Formula	Space group	Case	Theory	Remark	Result
Cs4OI2	I4/mmm, No. 139	-	r2SCAN+rVV10	-	conduction-band density-of-states effective mass 0.38 m_0; 300 K effective density of conduction-band states NC 5.8e+18 cm⁻³; gap to the next-higher conduction band 0.52 eV; mh 1.2 m_0; hole DOS mass mdh 6.0 m_0; effective density of states at the valence band edge at 300 K 3.7e+20 cm⁻³
Fe2TlTe3	Cmcm	spins parallel	HSEsol	-	largest atomic spin magnetic moment 2.949 Bohr magnetons
xenotime-type ScAsO4	-	Sc-site Mg (Mg_Sc)	r2SCAN with HSE06 band edges	-	ZPL of the conduction-band-to-defect transition (initial charge state 0) 4.90 eV; lattice relaxation energy for electron capture by the 0 charge state 1.37 eV; mean energy of the phonons coupled to electron capture by a center of charge 0 62 meV; lower limit of the Huang-Rhys parameter for electron capture at q = 0 22.2; classical barrier for electron capture by multiphonon emission at a center of charge 0 2.26 eV; PL band maximum ħω_max for radiative capture of a CBM electron in charge state 0 3.52 eV
monolayer HfSe2 on Pt3Sn(111)	-	-	r2SCAN+rVV10 with HSE06 band edges	this method failed a lab check: a barrier's change between two contacts, against spectra	n-type SBH 0.307 eV; p-type SBH 0.829 eV
IrZnIn	Imma, No. 74	-	DFT (r2SCAN)	-	shear elastic modulus 61.1 GPa; tensile modulus 159 GPa; Poisson coefficient 0.30; density 10.7 g/cc; modulus of hydrostatic compression 132 GPa; universal elastic anisotropy index 1.3
Ca4MgNi3Si8O24	C2	-	r2SCAN+U	-	E_above_hull 0.0 meV per atom; density 3.68 g/cc
Al2Ge2O7	C2/c, No. 15	-	DFT (r2SCAN)	-	stiffness matrix element C11 143 GPa; stiffness matrix element C12 74.3 GPa; stiffness matrix element C13 78.2 GPa; stiffness matrix element C22 248 GPa; stiffness matrix element C23 93.3 GPa; stiffness matrix element C33 256 GPa
NaLaSn2Se4	P2/m, No. 10	119Sn Mössbauer parameters	r2SCAN+rVV10	-	mean isomer shift δ with respect to CaSnO3 or SnO2 3.98 mm/s
Bi2Ge2O7	Fd-3m, No. 227	-	MACE-MPA-0 (machine-learned potential)	-	volume 12.2 Å3/atom
LaBiO3	P21/m, No. 11	-	r2SCAN shifted to the HSE06 gap	-	principal refractive index at 589 nm (axis close to the bc-plane normal) 2.19; index of refraction for b-polarized light (589 nm) 2.25; refractive index (589 nm, 8° from c) 2.30
Ni2Zn3Ge	Fd-3m, No. 227	-	DFT (r2SCAN)	-	volume 13.0 Å3/atom
CrNi6Sb	P4/mmm	-	DFT (r2SCAN)	metallic, and in good metals electrons carry most of the heat	B/G 2.23; longitudinal sound velocity vL 5.78 km s⁻¹; transverse sound velocity 3.06 km s⁻¹; mean sound velocity vm 3.42 km s⁻¹; T_Debye 448 K; minimum lattice thermal conductivity κ_min 1.3 W m-1 K-1
YNi5Ge3	Pnma	-	r2SCAN, at 300 K with vibrations	-	equilibrium volume at 300 K (r2SCAN + phonons) 13.84 Å3/atom
PdRh2Se4	Fd-3m	-	DFT (r2SCAN)	-	bulk modulus B 108 GPa
Rb2UPuO6	Fm-3m, No. 225	-	r2SCAN+U	-	local magnetic moment on U 0.04 Bohr magnetons; local magnetic moment on Pu 3.57 Bohr magnetons
ordered RbNaSe0.5Te0.5	P4mm, No. 99	-	DFT-LDA	-	lowest zone-center optical phonon frequency (negative if imaginary) 55.23 cm⁻¹
Rb2InNpO6	Fm-3m	-	hybrid DFT (HSE06)	-	calculated band-gap energy 2.79 eV
BaCr(PO4)2	C2/m, No. 12	-	r2SCAN+U	-	stiffness matrix element C11 113 GPa; stiffness matrix element C12 57.5 GPa; stiffness matrix element C13 24.1 GPa; stiffness matrix element C22 227 GPa; stiffness matrix element C23 60.6 GPa; stiffness matrix element C33 129 GPa
RbCuO	I4/mmm, No. 139	-	DFT (r2SCAN)	-	mean Rb on-site force constant 38 N/m; mean Cu on-site force constant 200 N/m; mean O on-site force constant 187 N/m
Ni2InSn3	P42/mcm, No. 132	-	PBEsol+DMFT	-	largest long-lived d-shell local moment in the paramagnetic state 0.040 Bohr magnetons; max. d-shell μ_inst 0.950 Bohr magnetons; mass enhancement m*/m 1.107
Nb3WMo2	-	(010) film, about 8 Å thick ({100} on the underlying tetragonal axes), with Cu for the outermost Mo	hybrid DFT (HSE06)	-	density of electronic states g(E) within roughly 0.2 eV on either side of the Fermi level 0.613 states/eV per atom
Y2HfPt3Si4	P-4m2, No. 115	-	DFT (r2SCAN)	-	formation enthalpy -1.08 eV per atom
ScHfTa2C4	P2/m	-	DFT (r2SCAN)	-	stiffness matrix element C46 14.6 GPa
La5YO9	P3m1, No. 156	-	DFT (PBEsol)	-	bulk modulus B 127 GPa